IrLa$_{6}$Ru (space group #148) by r²SCAN => volume of the unit cell (hexagonal axes) 847.2 Å³, number of atoms in the cell 24